Simulation summary

| Crystal | Space group | Functional | Result | experimental value |
|---|---|---|---|---|
| Ca11GaSb9 | Iba2, #45 | r2SCAN+rVV10 | formation energy relative to the convex hull 0.0 meV per atom; atomisation energy per atom 3.67 eV/atom; mass per unit volume 4.37 g/cm³; formation energy E_f calculated with spin–orbit coupling (SOC) -1.167 eV/atom | density = 4.355 g/cm³ (orthorhombic, 130 K, from X-ray cell) |
| Ni2CuAl4 | R3m, #160 | MACE-MPA-0 (machine-learned potential) | elastic stiffness constant C44 45.21 GPa; Poisson's ratio (Hill) 0.342; longitudinal acoustic velocity (polycrystalline average) 5.683 km s⁻¹; aggregate shear-wave velocity V_S 2.783 km s⁻¹; θ_D^el 389.4 K | - |